| Crystal | Symmetry | Case | Functional | Computed band gap [eV] |
|---|---|---|---|---|
| Cu5Te2 | R-3m | no spin | r2SCAN+rVV10 | 0.00 |